r²SCAN gives tetragonal GaSi (I-4m2) a cell volume of 67.27 Å³, a number of formula units Z of 2 and a volume per atom of 16.82 Å³.
rev-vdW-DF2 gives tetragonal Cu2Te4W (I-42m) a volume of the unit cell of 388.2 Å³ and a number of formula units Z of 2.
r²SCAN gives PdZrF6 (R-3) a conventional cell volume (hexagonal axes) of 369.6 Å³, a number of formula units Z of 3 and a volume per atom of 15.40 Å³.
TM predicts that tetragonal NbPt2Ru (P4/mmm) has a unit cell volume of 59.97 Å³ and a number of formula units Z of 1.
GFN1-xTB (tight binding) gives orthorhombic As2B7N2P3 (Imm2) a volume of the unit cell (28 atoms) of 295.3 Å³.
PET-OMAD-S (machine-learned potential) gives NaLiSrBr4 (Cm) a unit cell volume (14 atoms) of 428.6 Å³ and a volume per atom of 30.62 Å³.
HSE gives tetragonal GeP2Pb (I-42d) a volume of the conventional unit cell (Z = 4) of 380.8 Å³.
r²SCAN gives cubic GaH4Rb (F-43m) a conventional cell volume (Z = 4) of 430.3 Å³.
GGA-PBEsol gives orthorhombic MgNb2O6 (Cmmm) a cell volume V of 410.7 Å³ and a number of atoms in the cell of 36.
HSE predicts that trigonal Cl6SnZn (P-3) has a unit cell volume of 633.2 Å³ and a number of atoms in the cell of 24.
r2SCAN+U+rVV10 gives monoclinic Cr4Fe2O15 (C2) a volume of the conventional unit cell of 631.3 Å³, a number of atoms in the cell of 42 and a volume per atom of 15.03 Å³.
optB88-vdW gives cubic CuHf3 (Pm-3m) a cell volume (Z = 1) of 77.05 Å³ and a volume per atom of 19.26 Å³.
PET-MAD-S 1.6 (machine-learned potential) predicts that monoclinic Be2CdS2Se2Zn (C2) has a volume of the unit cell of 312.2 Å³ and a number of atoms in the cell of 16.
revPBE+D3(BJ) gives monoclinic AlAsInSb (Pm) a unit cell volume of 228.6 Å³ and a number of atoms in the cell of 8.
HSE06+D3 gives cubic AlAs4In3 (P-43m) a volume of the conventional unit cell of 207.0 Å³ and a number of formula units Z of 1.
r2SCAN+D4 gives monoclinic I2NbSe2 (C2/m) a volume of the conventional unit cell of 617.4 Å³ and a number of formula units Z of 4.
EAM (force field) gives trigonal CuFeNi (P3m1) a unit cell volume (Z = 1) of 34.50 Å³.
rev-vdW-DF2 gives rhombohedral CuRhS2 (R-3m) a unit-cell volume (hexagonal axes, Z = 3) of 218.5 Å³.
r2SCAN+rVV10 predicts that trigonal Sb2SnTe3 (P3m1) has a unit cell volume of 577.8 Å³ and a number of formula units Z of 3.
r²SCAN predicts that L12 Ni3Pt (Pm-3m) has a unit cell volume (4 atoms) of 47.56 Å³.
r²SCAN gives rhombohedral AgCa (R-3m) a volume of the unit cell (hexagonal axes) of 150.2 Å³, a number of atoms in the cell of 6 and a volume per atom of 25.03 Å³.
r²SCAN gives orthorhombic AlScSnZn (Pmmm) a cell volume (4 atoms) of 74.42 Å³.
vdW-DF2 predicts that monoclinic Al4AsGaIn3Sb7 (Pm) has a conventional cell volume (16 atoms) of 546.5 Å³.
r²SCAN gives cubic AuCu4Sc (F-43m) a unit cell volume (24 atoms) of 329.8 Å³.